Simulation summary

Compound & Symmetry & Case & Method & Remark & CBM depth below vacuum [eV] \\
\hline
CuFe2InSe4 & I-42m & (001) surface, ending in half a plane of Fe over 2 Se, from the bulk band edges & HSE06 & - & 5.0 \\
yttrium copper oxide Y3CuO6 & P-1 & (110) surface, 11.5 Å thick layer & HSE06 & - & 4.3 \\
ScGeBiTe4 & - & sheet, +1.5% biaxial strain in its plane & HSE06 & doubtful & 5.1 \\
CdI2-type silicon(IV) sulfide & P-3m1 & 2D sheet, 3 monolayers & r²SCAN+rVV10 & - & 5.0 \\
strontium silver iridium oxide Sr2AgIrO6 & P-1 & (001) surface, Sr2O2 termination above O and AgIrO2, from the bulk band edges & r²SCAN & - & 3.1 \\
K2LaO6At & Fm-3m & (110) surface, 9.2 Å film & LAK & - & 5.0 \\
Nd7S6Cl9 & P2/c & (010) surface, 2 Cl termination above 2 Cl and 2 Cl, from the bulk band edges & r²SCAN+rVV10 & 4f levels left out & 3.8 \\
ordered InAs0.5P0.5 & P-4m2 & (001) surface, half a plane of In termination above As, from the bulk band edges & HSE06 & - & 4.0 \\
ordered MoSe1.5Te0.5 & Pm & 2D sheet, 1 ML & HSE06+D3(BJ) & doubtful & 5.2 \\
rubidium barium tantalum sulfide RbBaTaS4 & Pnma & (101) surface, 2 S termination above Rb, from the bulk band edges & r²SCAN+rVV10 & - & 2.6 \\
rubidium tungsten bromide Rb2WBr6 & C2/m & (001) surface, RbBr3 termination above W, from the bulk band edges & HSE06 & - & 4.5 \\
ScVPt2Sn2 & Pmn21 & (011) surface, ending in Pt0.5Sn (out of ScPtSn) over VPtSn, from the bulk band edges & HSE06 & - & 4.2 \\
Zn3TeS2 & Cc & (010) surface, ending in ZnTeS over Zn, from the bulk band edges & HSE06 & - & 3.5 \\
Ba2InSn & P21/m & (100) surface, ending in In over Ba, from the bulk band edges & r²SCAN & - & 3.0 \\
K2SeBr6 (potassium hexabromoselenate(IV)) & P4/mnc & (201) surface, half a plane of Br termination above half a plane of Br, half a plane of K2Br2, half a plane of Br, Se, half a plane of Br and K2Br2, from the bulk band edges & r²SCAN+rVV10 & - & 4.7 \\
stannite-type copper cobalt tin selenide & - & (001) surface, half a plane of Cu termination above 2 Se, from the bulk band edges & HSE06 & - & 4.4 \\
cupric molybdate-III & - & (100) surface, 4.6 Å thick layer & r²SCAN & not the ground state & 4.7 \\
lead chlorapatite (Pb5(PO4)3Cl) & - & (10-10) surface, Pb termination above O, from the bulk band edges & r²SCAN & - & 2.5 \\
AgCuHgGeS4 & I-4 & (001) surface, half a plane of AgCu termination above 2 S, from the bulk band edges & HSE06 & - & 4.4 \\